DFT results

When CdZnSeTe (P3m1) is calculated with DFT-PBEsol, the volume of the unit cell is 112.3 Å³ and the number of atoms in the cell is 4. When Mg2ZnCdS3Se (P4/mmm) is calculated with hybrid DFT (HSE06), the cell volume V is 150.3 Å³, the number of formula units Z is 1 and the volume per atom is 18.79 Å³. We ran DFT (r2SCAN) on SrCeO3 (R-3) and found that its unit cell volume (hexagonal axes) is 504.3 Å³ and its number of atoms in the cell is 30. We ran rev-vdW-DF2 on VMoTe4 (P-6m2) and found that its unit cell volume is 151.1 Å³ and its number of atoms in the cell is 6. We ran TPSS on MgSc2Zn (Fm-3m) and found that its volume of the unit cell is 322.5 Å³, its number of formula units Z is 4 and its volume per atom is 20.16 Å³. We ran PET-OMat-S (machine-learned potential) on TaZn2 (Cmmm) and found that its cell volume is 187.8 Å³ and its number of atoms in the cell is 12. When W2SiGe3 (Amm2) is calculated with PET-MAD-S 1.6 (machine-learned potential), the volume of the unit cell is 175.1 Å³ and the number of atoms in the cell is 12. We ran DFT-PBEsol on TiTa2C2 (C2/c) and found that its volume of the unit cell is 249.1 Å³ and its number of formula units Z is 4.